hexagonal LaRh3B2 (P6/mmm, #191) was studied in DFT-r2SCAN, where its wavenumber of the most intense Raman band equals 483 cm⁻¹.